DFT results

Calculations on orthorhombic InLaO$_{3}$ (Pnma, orthorhombic) with r2SCAN yield a shear modulus of 62.9 GPa, a Young's modulus of 167 GPa, a Poisson ratio of 0.33, a density of 7.12 g/cm³, a hydrostatic bulk modulus of 158 GPa and a universal anisotropy index of 0.08.